Simulation summary

Y6RuGa2 (P-62m) by r²SCAN => electrons per atom (filled shells, Ga 4p) 2.6, band centre from the Fermi level (filled shells, Ga 4p) -1.38 eV
UNpGa (P-1) by r²SCAN => electrons per atom (filled shells, U 6d) 2.7, band centre from the Fermi level (filled shells, U 6d) -2.68 eV, electrons per atom (filled shells, U 5f) 3.0, band centre from the Fermi level (filled shells, U 5f) -0.97 eV, electrons per atom (filled shells, Np 6d) 2.5, band centre from the Fermi level (filled shells, Np 6d) -2.41 eV
C22H24N6O12Zn2 (P-1) by r2SCAN+rVV10 => electrons per atom (filled shells, N 2p) 3.3, band centre from the valence band top (filled shells, N 2p) -4.58 eV, electrons per atom (filled shells, H 1s) 0.6, band centre from the valence band top (filled shells, H 1s) -5.79 eV, electrons per atom (filled shells, Zn 3d) 10, band centre from the valence band top (filled shells, Zn 3d) -3.97 eV
In7Ga3 (P-1) by r²SCAN => electrons per atom (filled shells, Ga 4p) 2.0, band centre from the Fermi level (filled shells, Ga 4p) -3.32 eV
C8H10N6O2 (P21/c) by r2SCAN+rVV10 => electrons per atom (filled shells, C 2p) 2.6, band centre from the valence band top (filled shells, C 2p) -5.73 eV, electrons per atom (filled shells, H 1s) 0.7, band centre from the valence band top (filled shells, H 1s) -5.86 eV, electrons per atom (filled shells, O 2p) 4.7, band centre from the valence band top (filled shells, O 2p) -3.02 eV
CsTl3Cl4 (Cmmm) by r2SCAN+rVV10 => electrons per atom (filled shells, Cs 5p) 6.0, band centre from the valence band top (filled shells, Cs 5p) -6.96 eV, electrons per atom (filled shells, Tl 6s) 1.9, band centre from the valence band top (filled shells, Tl 6s) -3.40 eV, electrons per atom (filled shells, Tl 6p) 0.7, electrons per atom (filled shells, Cl 3p) 5.5
V6MoIr (Amm2) by r²SCAN => electrons per atom (filled shells, V 3d) 3.9, band centre from the Fermi level (filled shells, V 3d) -1.57 eV, electrons per atom (filled shells, Mo 4d) 5.5, band centre from the Fermi level (filled shells, Mo 4d) -2.28 eV, electrons per atom (filled shells, Ir 5d) 7.8, band centre from the Fermi level (filled shells, Ir 5d) -3.96 eV
Sc5MgRh6 (Immm) by r²SCAN => electrons per atom (filled shells, Sc 3d) 1.8, band centre from the Fermi level (filled shells, Sc 3d) -2.58 eV, electrons per atom (filled shells, Rh 4d) 8.5, band centre from the Fermi level (filled shells, Rh 4d) -2.67 eV
C5H5AgO4 (P21) by r2SCAN+rVV10 => electrons per atom (filled shells, Ag 4d) 9.9, band centre from the valence band top (filled shells, Ag 4d) -1.97 eV, electrons per atom (filled shells, H 1s) 0.7, band centre from the valence band top (filled shells, H 1s) -5.87 eV, electrons per atom (filled shells, C 2p) 2.4, band centre from the valence band top (filled shells, C 2p) -5.95 eV
Tl2Ra2Ca2Cu3O10 (Imm2) by r2SCAN+U => electrons per atom (filled shells, O 2p) 5.1, band centre from the Fermi level (filled shells, O 2p) -3.00 eV
BaSrMgSi2O7 (P21) by r²SCAN => electrons per atom (filled shells, Ba 5p) 5.9, band centre from the valence band top (filled shells, Ba 5p) -9.87 eV, electrons per atom (filled shells, Si 3p) 0.9, band centre from the valence band top (filled shells, Si 3p) -3.39 eV, electrons per atom (filled shells, O 2p) 5.3, band centre from the valence band top (filled shells, O 2p) -1.85 eV
Pt2CuIn (P4/mmm) by r²SCAN => electrons per atom (filled shells, Pt 5d) 9.1, band centre from the Fermi level (filled shells, Pt 5d) -3.24 eV, electrons per atom (filled shells, Cu 3d) 9.7, band centre from the Fermi level (filled shells, Cu 3d) -2.55 eV, electrons per atom (filled shells, In 5s) 1.2, band centre from the Fermi level (filled shells, In 5s) -6.63 eV